DFT results

## C$_{4}$Co$_{4}$PbSr (space group I422, #97)
MACE-MPA-0 (machine-learned potential) results
volume of the conventional unit cell (Z = 2): 315.3 Å³

## As$_{3}$Ga$_{4}$Sb (space group P$\bar{4}$3m, #215)
r²SCAN results
volume of the conventional unit cell (8 atoms): 193.8 Å³